compound; space group; functional; 5d orbital population per Hf atom (occupied states); occupied Hf 5d band center relative to the Fermi level [eV]; 4d orbital population per Nb atom (occupied states); occupied Nb 4d band center relative to the Fermi level [eV]; 2p orbital population per N atom (occupied states); occupied N 2p band center relative to the Fermi level [eV]
Hf2 Mg1 N6 Nb3; #12; r²SCAN; 2.2; -5.41; 3.5; -3.98; 4.2; -5.54